[r²SCAN] CaHf(AsO4)2 [C2/m]: m_e* along b = 0.49 m_0, electron m* at 2° relative to the a axis = 0.92 m_0, effective electron mass at 2° to the ab-plane normal = 2.6 m_0
[r2SCAN+rVV10] Cd(NH3)2I2 [C2/m]: effective electron mass at 2° to the ab-plane normal = 0.28 m_0, m_e* along b = 0.29 m_0, electron m* at 2° relative to the a axis = 0.41 m_0
[r2SCAN+rVV10] Fr5AuPoO2 [P4/mmm]: m_e* (∥ ab) = 0.47 m_0, effective electron mass in the c direction = 0.34 m_0
[r²SCAN] Nd2HgO4 [C2/m]: electron m* at 16° relative to the a axis = 0.79 m_0, m_e* along b = 1.2 m_0, effective electron mass at 16° to the ab-plane normal = 3.1 m_0
[r2SCAN+rVV10] dihydrogen selenide (H2Se) [Pbcm]: m_e* along b = 0.29 m_0, effective mass of electrons along the crystallographic a axis = 0.43 m_0, effective electron mass in the c direction = 0.63 m_0
[r2SCAN+rVV10] C12H10Cl3P [C2/c]: effective electron mass at 28° to the ab-plane normal = 7.0 m_0, m_e* along b = 7.7 m_0, electron effective mass along [10−1] = 8.8 m_0
[r²SCAN] CaSe2 [I4/mcm]: m_e* (∥ ab) = 0.34 m_0, effective electron mass in the c direction = 2.2 m_0
[r2SCAN+rVV10] Ca8Bi4H2O [I4/mmm]: m_e* (∥ ab) = 0.72 m_0, effective electron mass in the c direction = 1.4 m_0
[r2SCAN+U] melilite-type Ba2CoGe2O7: m_e* (∥ ab) = 0.44 m_0, effective electron mass in the c direction = 0.45 m_0
[r2SCAN+rVV10] CH6N2 [P21/c]: m_e* along b = 0.78 m_0, effective electron mass in the c direction = 0.83 m_0
[r²SCAN] potassium hydrogen disulfate (KHS2O7) [P21/c]: electron m* at 8° relative to [10−1] = 0.56 m_0, electron effective mass along [101] = 0.74 m_0, m_e* along b = 0.75 m_0
[r2SCAN+rVV10] VP2H8Br6 [I4/m]: m_e* (∥ ab) = 3.8 m_0, effective electron mass in the c direction = 2.8 m_0
[r2SCAN+rVV10] (NH4)2BeF4 [Pnma]: effective electron mass in the c direction = 0.56 m_0, m_e* along b = 0.56 m_0, effective mass of electrons along the crystallographic a axis = 0.59 m_0
[r²SCAN] Na2RuH6 [Cmcm]: effective electron mass in the c direction = 0.32 m_0, effective mass of electrons along the crystallographic a axis = 0.81 m_0, m_e* along b = 10 m_0
[r²SCAN] CaAgGe2O6 [C2/c]: electron m* at 21° relative to [101] = 14 m_0, m_e* along b = 18 m_0
[r²SCAN] Sr3Al2N4 [Pnna]: m_e* along b = 0.33 m_0, effective mass of electrons along the crystallographic a axis = 0.42 m_0, effective electron mass in the c direction = 0.43 m_0
[r²SCAN] NaLiB4O7 [Fdd2]: effective electron mass in the c direction = 0.58 m_0, m_e* along b = 0.68 m_0, effective mass of electrons along the crystallographic a axis = 0.71 m_0
[r²SCAN] LN (LiNbO3) [C2/m]: m_e* along b = 3.3 m_0, electron m* at 17° relative to the a axis = 4.0 m_0, effective electron mass at 17° to the ab-plane normal = 8.5 m_0
[r²SCAN] δ-thulium sesquisulfide: m_e* along b = 0.31 m_0, electron eff. mass (4° off the (100) normal) = 0.78 m_0, electron effective mass along a direction 4° from [001] = 2.3 m_0
[r2SCAN+rVV10] SrBiAuTe3 [P21/m]: m_e* along b = 0.14 m_0, electron eff. mass (3° off the (100) normal) = 0.48 m_0, electron effective mass along a direction 3° from [001] = 2.1 m_0
[r2SCAN+rVV10] PdSe2O5 [C2/c]: effective electron mass in the c direction = 1.5 m_0, m_e* along b = 1.6 m_0
[r²SCAN] Rb2K3IrO6 [C2/m]: electron effective mass along a direction 3° from [001] = 14 m_0, m_e* along b = 26 m_0
[r²SCAN] TlAgZrF6 [P312]: m_e* (∥ ab) = 0.73 m_0, effective electron mass in the c direction = 0.97 m_0
[r²SCAN] RbPm2F7 [Cmmm]: effective electron mass in the c direction = 0.56 m_0, effective mass of electrons along the crystallographic a axis = 0.61 m_0, m_e* along b = 0.65 m_0